Calculated properties

Y$_6$Ge$_2$Te$_3$S(001) surface (C2/m), Y-terminated, with Te, Y and Ge beneath by r²SCAN+rVV10 → work function φ 3.31 eV
MgZn4Se4Te (R3m), on the lattice of CdZn4Se4Te by rMS-RPBEl → calculated electronic band gap 0.71 eV
α-Ge$_3$N$_4$ by r²SCAN → bulk modulus B$_0$ 186 GPa; vs experiment: bulk modulus = 178 GPa (α)
ZnPd$_2$Mn (Pmmm) by r²SCAN → ρλ figure of merit along the worst transport axis 27.9 ×10⁻¹⁶ Ω m²
RhCoSi$_4$ (I422) by WC → calculated electronic band gap 0.00 eV
GdNiSb (F-43m) by r²SCAN → separation of the two highest valence bands in the VBM spin channel 0.00 eV
CdO (Fm-3m), (001) in-plane biaxial strain of -1.2% by HSE06 → lowest ω$_{opt}$(Γ) (< 0 if imaginary) 207.9 cm⁻¹
C$_5$H$_8$FNO$_2$ (P2$_1$2$_1$2$_1$) by r²SCAN+rVV10 → C 2p electron count per atom (filled states) 2.6, C 2p-band center vs. VBM (occupied states) -5.06 eV, H 1s electron count per atom (filled states) 0.6, H 1s-band center vs. VBM (occupied states) -5.62 eV, O 2p electron count per atom (filled states) 4.7, O 2p-band center vs. VBM (occupied states) -2.37 eV
SnCdAsP (Cc) by r²SCAN+rVV10 → hole effective mass at 18 degrees from the direction perpendicular to the ab plane 0.21 m0, b-axis hole effective mass 0.42 m0, hole effective mass at 18 degrees from the crystallographic a direction 0.44 m0
Mo$_8$Ti (I4/mmm) by r²SCAN → formation energy from the elements -0.08 eV/atom
Pb3Zr2TiO9 (Cm) by r²SCAN → electron Fröhlich coupling constant 3.02, electron polaron binding energy 190 meV, α$_h$ 2.21, binding energy of the hole polaron 137 meV, hole effective mass including the polaron correction 1.2 m0, effective LO phonon energy ħω_LO 60 meV
SnAgLa$_3$Se$_7$ (P6$_3$) by r²SCAN+rVV10 → electric field gradient V$_{zz}$ at Ag 15.2 ×10²¹ V/m², electric field gradient asymmetry η at the silver nucleus 0.00, electric field gradient V$_{zz}$ at La -5.75 ×10²¹ V/m², electric field gradient asymmetry η at the lanthanum nucleus 0.98, magnitude of the La quadrupole coupling constant 28.7 MHz, highest pure quadrupole resonance frequency of lanthanum 5.50 MHz
IrBa$_2$O$_5$ (Pnma) by r²SCAN → Ir-projected spin moment magnitude from a calculation with spin-orbit coupling 0.96 μB
YWN3 (C2/c) by r²SCAN → electric field gradient V$_{zz}$ at W 17.4 ×10²¹ V/m², electric field gradient asymmetry η at the tungsten nucleus 0.44
Ba2IrPdO6 (Fm-3m) by LDA+U → calculated electronic band gap 0.00 eV
Mo3Ge on O-terminated diamond(110) by r²SCAN → interfacial energy γ -1.07 J/m²
β-SiC, C-site Ru by r²SCAN with HSE06 band edges (remark: further charges may be stable) → zero-phonon line for electron capture in charge state +2 1.46 eV, structural relaxation energy after a defect of charge +2 captures an electron 0.38 eV, mean phonon energy E$_{ph}$ for capture of an electron by the +2 charge state 66 meV, lower bound to the Huang-Rhys S factor for electron capture at a centre in charge state +2 5.7, classical activation energy for non-radiative electron capture by a centre of charge +2 0.78 eV
PdBrCl3 (P1) by HSE06 → calculated electronic band gap 1.50 eV
CuC$_4$N$_2$H$_4$Cl$_2$(001) surface (C2/m), Cl-terminated, with 2 H beneath, from the bulk band edges by r²SCAN+rVV10 → surface electron affinity 5.72 eV
Sr2CaPd3Sb4 (C222), In substituting for Pd (8-fold site), 1 in 9 by r²SCAN+rVV10 → substitution energy E$_{sub}$ 0.07 eV
Si-I, pair made of Ge at a substitutional site and S at a substitutional site by HSE06 → binding energy E$_b$ (Ge$_{Si}^{0}$ + S$_{Si}^{+2}$ ⇌ (Ge$_{Si}$–S$_{Si}$)$^{+2}$, energy cost of separating the pair) 0.10 eV, binding energy E$_b$ (Ge$_{Si}^{0}$ + S$_{Si}^{+1}$ ⇌ (Ge$_{Si}$–S$_{Si}$)$^{+1}$, energy cost of separating the pair) 0.13 eV, binding energy E$_b$ (Ge$_{Si}^{0}$ + S$_{Si}^{0}$ ⇌ (Ge$_{Si}$–S$_{Si}$)$^{0}$, energy cost of separating the pair) 0.07 eV
film of Mg$_2$Ge(110) on Sr$_3$BiN(110) by r²SCAN+rVV10 → work of separation 0.60 J/m², shortest interatomic distance across the interface 2.79 angstrom, interfacial dipole shift 2.11 eV
MnRb$_2$S$_3$ (Cmce) by r²SCAN+rVV10 → Mn–S nearest-neighbor distance 2.12 angstrom, Rb–S nearest-neighbor distance 3.28 angstrom
Y6Si2SbTe3 (C2/m) by r²SCAN+rVV10 → fraction of daylight transmitted by a 10-nm-thick film 41 %, hyperbolic bandwidth 0.00 eV, average interband ε₂ between 800 and 2500 nm 4.0
HfO2 (P21212) by HSE06 → calculated minimum direct band gap 5.84 eV, calculated energy gap including spin-orbit interaction 5.77 eV, calculated minimum direct band gap with spin-orbit coupling 5.85 eV; vs experiment: HfO2 (phase not stated): smallest direct gap = 5.9 eV, band gap = 5.9 eV
ZnMgLa$_2$Te$_5$ (Cmc2$_1$), Te-site F, Wyckoff site 4a, x = 0, y = 0.29, z = 0.02 by r²SCAN+rVV10 with HSE06 band edges (remark: further charges may be stable) → (0/+1) level relative to the valence band maximum 1.34 eV, donor ionization energy (0/+1) 0.04 eV
AgErS2 (R-3m) by HSEsol → volume 20.4 A^3/atom
Hf2RuCu (P4/mmm) by r²SCAN → Hf–Ru nearest-neighbor distance 2.79 angstrom, Hf–Cu nearest-neighbor distance 2.80 angstrom
Cd$_{0.625}$Sn$_{0.375}$Se (P6$_3$mc), chemically disordered alloy by r²SCAN+rVV10 (remark: The cell didn't keep the structure that is given, since its atoms moved up to 2.0 Å from their sites and it was strained by 6%, so its values are those of a distorted form) → average Cd–Se bond length 2.67 angstrom, average Sn–Se bond length 2.92 angstrom
1T-VSe$_2$ (P-3m1) by r²SCAN+rVV10 (remark: has imaginary modes; without LO-TO splitting) → highest-frequency Γ mode without LO–TO splitting 315 cm⁻¹
RuSnCaO$_6$ (P-31c) by r²SCAN (remark: metallic, and in good metals electrons carry most of the heat) → K/G 2.24, longitudinal sound velocity 5.80 km/s, transverse wave speed c$_T$ 3.07 km/s, Debye velocity 3.43 km/s, Debye temperature θ$_D$ 433 K, minimum lattice thermal conductivity κ$_{min}$ 1.2 W/m-K
AlNaTe$_2$ (I4/mcm) by r²SCAN+rVV10 shifted to the HSE06 gap → calculated energy difference ΔE (absorption onset minus band gap) 0.97 eV, photon energy hν at the 10 per micron onset of direct absorption 3.38 eV, absorption coefficient at 589 nm from direct transitions 0.00 per μm, ideal PCE at 0.5 μm absorber thickness (direct transitions only) 3.6 %